When holmium cobalt carbide (HoCoC₂) (Amm2) is calculated with DFT (r2SCAN), the states at the Fermi level per eV per atom of its element (Ho 5d) is 0.24, the states at the Fermi level per eV per atom of its element (Co 3d) is 0.80 and the states at the Fermi level per eV per atom of its element (C 2p) is 0.13.
When copper scandium sulfide (CuScS₂) (R3m) is calculated with r2SCAN shifted to the HSE06 gap, the refractive index at long wavelengths is 2.80, the electronic permittivity is 7.81, the refractive index at 589 nm is 3.19, the birefringence at long wavelengths is 0.128, the birefringence at 589 nm is 0.099 and the onset of direct absorption at 1 per μm is 2.68 eV.
We ran DFT (PBEsol) on ordered In₀.₅Al₀.₅Sb (R3m) ((0001) in-plane biaxial strain of -0.75%) and found that its volume is 31.4 Å³/atom.
When ordered Hf₀.₅Zr₀.₅O₂ (I4₁md) is calculated with DFT (r2SCAN), the strongest Raman line is 307 cm-1, the strongest Raman line percent of area is 52, the strongest Raman line efficiency is 300 ×10⁻⁹ per cm per sr, the total Raman efficiency is 570 ×10⁻⁹ per cm per sr and the mean electronic permittivity is 4.91.
We ran r2SCAN+rVV10 on RbInP₂S₇ (C2) and found that its mean Bader charge (Rb) is 0.87 e, its mean Bader charge (In) is 1.47 e, its mean Bader charge (P) is 1.61 e and its mean Bader charge (S) is -0.79 e.
We ran DFT (r2SCAN) on Nb2Rh2TlSb (I-42d) and found that its calculated band gap is 0.56 eV.
When rock-salt SnAs is calculated with derived from the Boltzmann equation for a metal (on r2SCAN's electron-phonon coupling, with PBEsol's spin-orbit correction), the product of density and phonon-limited resistivity at 300 K is 65.1 μΩ cm g/cm³.
When Zr₂Pd₂Sn intermetallic (P4/mbm) is calculated with DFT (r2SCAN), the mean Bader charge (Zr) is 1.64 e, the mean Bader charge (Pd) is -1.43 e and the mean Bader charge (Sn) is -0.42 e.
We ran r2SCAN with spin–orbit coupling on p-type carriers in rubidium platinum arsenide (Rb₂PtAs₂) (Cmcm) (remark: The undoped crystal's own electrons and holes change the coefficient by 10 μV/K or more up to 10¹⁹ per cm³ at 600 K and up to 10²⁰ at 900 K, and the second set's often at heavier doping and lower temperature too. Those values, of which some even have their sign reversed, hang on the gap, and on giving electrons and holes the same relaxation time. r2SCAN usually makes a gap too narrow) and found that its Seebeck coefficient at 900 K (doping 1e+18 per cm³) is -17 μV/K, its Seebeck coefficient at 900 K (doping 1e+19 per cm³) is 99 μV/K, its Seebeck coefficient at 900 K (doping 1e+20 per cm³) is 278 μV/K and its Seebeck coefficient at 900 K (doping 1e+21 per cm³) is 84 μV/K.
When lanthanum tungsten carbide (LaW₁₇C₁₈) (R3m) is calculated with AM05, the density of states within about 0.4 eV of the Fermi level is 0.292 states/eV per atom.
When KMn(CO₃)F (P-6c2) is calculated with r2SCAN+U, the quadrupole coupling size (Mn) is 5.18 MHz, the highest NQR line (Mn) is 1.55 MHz, the field gradient Vzz (C) is 2.96 ×10²¹ V/m², the field gradient's asymmetry (C) is 0.00, the field gradient Vzz (O) is 12.0 ×10²¹ V/m² and the field gradient's asymmetry (O) is 0.69.
When the Al₂NP(110) surface (Pmc2₁) (12.0 Å thick film) is calculated with hybrid DFT (HSE06), the surface ionization energy is 5.75 eV.
When aluminum selenide (AlSe) (C2/m) is calculated with r2SCAN with spin–orbit coupling, the valence spin splitting is 0.00 meV, the valence spin splitting coefficient α is 0.00 eV Å, the conduction spin splitting is 0.00 meV and the conduction spin splitting coefficient α is 0.00 eV Å.
When MgFeO(PO₄) (Cc) is calculated with r2SCAN+U shifted to the HSE06 gap, the refractive index at long wavelengths is 1.82, the electronic permittivity is 3.31, the refractive index at 589 nm is 1.87, the birefringence at long wavelengths is 0.199, the birefringence at 589 nm is 0.250 and the Abbe number is 20.
We ran DFT (r2SCAN) on Ba2Al3O6F (P-1) and found that its elastic constant (C11) is 121 GPa, its elastic constant (C12) is 51.7 GPa, its elastic constant (C13) is 54.9 GPa, its elastic constant (C22) is 141 GPa, its elastic constant (C23) is 53.3 GPa and its elastic constant (C33) is 166 GPa.
We ran r2SCAN+U on barium niobium vanadium oxide (Ba₂NbVO₆) (I4/mmm) and found that its rms displacement along one axis at 0 K (Ba) is 0.035 Å, its rms displacement along one axis at 0 K (Nb) is 0.030 Å, its rms displacement along one axis at 0 K (V) is 0.037 Å and its rms displacement along one axis at 0 K (O) is 0.056 Å.
When Ga₂Al₂Sb₂O₉ (Pbam) is calculated with DFT (r2SCAN), the formation energy is -2.28 eV/atom.
We ran DFT (r2SCAN) on strontium copper aluminum silicide (Sr₂Cu₄AlSi₃) (P-4m2) and found that its interband ε2 (3 eV) is 9.9 and its interband ε2 (5 eV) is 7.5.
We ran DFT (r2SCAN) on Ca2Ag3In2 (C2/m) and found that its absorption of a small sphere in water (400 to 700 nm) is 28 μm²/μm³ and its absorption of a small sphere in water (700 to 1350 nm) is 3.5 μm²/μm³.
We ran DFT (r2SCAN) on Ba6PtTi5O18 (P3m1) (at 300 K) and found that its lattice thermal conductivity is 2.4 W/(m K), its isotopically pure lattice thermal conductivity is 2.4 W/(m K), its lattice thermal conductivity in 100 nm grains is 2.0 W/(m K), its lattice thermal diffusivity is 0.96 mm²/s, its isochoric heat capacity is 2.49 MJ/(m³ K) and its heat capacity weighted anharmonic linewidth percent of frequency is 3.4.
We ran DFT (r2SCAN) on wurtzite CdTe (P63mc) (+3% biaxial strain in the (11-20) plane) and found that its lowest optical phonon at the zone centre (negative if imaginary) is 30.85 cm⁻¹.
When wurtzite-stannite Cu₂ZnSiSe₄ is calculated with DFT (r2SCAN), the field gradient Vzz (Cu) is -1.61 ×10²¹ V/m², the field gradient's asymmetry (Cu) is 0.73, the quadrupole coupling size (Cu) is 8.56 MHz, the highest NQR line (Cu) is 4.64 MHz, the field gradient Vzz (Zn) is 1.22 ×10²¹ V/m² and the field gradient's asymmetry (Zn) is 0.72.
We ran r2SCAN+rVV10 on Pb (Fm-3m) and found that its density is 11.30 g/cm³, its energy above competing phases is -1 meV/atom, its cohesive energy is 3.10 eV/atom and its states at Fermi level is 0.48 per eV per atom. When it is measured, the density is 11.4 g/cm³ (fcc, 293 K) and the cohesive energy is 2.03 eV per atom (0 K).
When La4Ni5Cu2 (P2/m) is calculated with DFT (r2SCAN), the elastic constant (C44) is 22.8 GPa, the elastic constant (C55) is 29.3 GPa, the elastic constant (C66) is 13.6 GPa, the elastic constant (C15) is -10.8 GPa, the elastic constant (C25) is 0.4 GPa and the elastic constant (C35) is -2.9 GPa.